DFT results

- non-crystalline scandium-oxygen (40 at.% Sc and 60 at.% O), Hf on the Sc site (Hf_Sc): HSE (remark: this method failed its lab check; a learned potential made the glass) standard deviation of the thermodynamic transition level ε(+1/0) with respect to the VBM, over sites 0.12 eV, standard deviation of the thermodynamic transition level ε(0/-1) with respect to the VBM, over sites 0.30 eV
- non-crystalline strontium-titanium-oxygen (20 at.% Sr, 20 at.% Ti and 60 at.% O), In on the Sr site (In_Sr): HSE (remark: this method failed its lab check; a learned potential made the glass) standard deviation of the thermodynamic transition level ε(+1/0) with respect to the VBM, over sites 0.31 eV, standard deviation of the thermodynamic transition level ε(0/-1) with respect to the VBM, over sites 0.42 eV, standard deviation of the thermodynamic transition level ε(+1/-1) with respect to the VBM, over sites 0.36 eV
- amorphous In2O3, holes trapped by the film itself: HSE (remark: this method failed its lab check; a learned potential made the glass) standard deviation of the thermodynamic transition level ε(+2/+1) with respect to the VBM, over sites 0.51 eV, standard deviation of the thermodynamic transition level ε(+1/0) with respect to the VBM, over sites 0.09 eV, standard deviation of the thermodynamic transition level ε(+2/0) with respect to the VBM, over sites 0.25 eV
- non-crystalline yttrium-oxygen (40 at.% Y and 60 at.% O), Au on the Y site (Au_Y): HSE (remark: this method failed its lab check; a learned potential made the glass; the carrier often lies away from the defect) standard deviation of the thermodynamic transition level ε(+1/0) with respect to the VBM, over sites 0.17 eV